Computed values

formula & symmetry & functional & result \\
\hline
In3AlP3As & Cm & CHGNet 0.3.0+D3(BJ) (machine-learned potential) & conventional cell volume 389.8 Å³; number of atoms in the cell 16 \\
AgInSn$_5$ & No. 123 & PET-MAD-S 1.6 (machine-learned potential) & conventional cell volume 189.8 Å³; number of formula units Z 1; volume per atom 27.11 Å³ \\